Simulation summary

Crystal; Space group; Method; Result
MoRb2Cl4Br2; I4/mmm; PBEsol; "unit cell volume (Z = 2) 513.3 Å³; volume per atom 28.51 Å³"
InRu3Ti2; P4/mmm; r2SCAN+rVV10; "unit cell volume 89.67 Å³; number of atoms in the cell 6; volume per atom 14.94 Å³"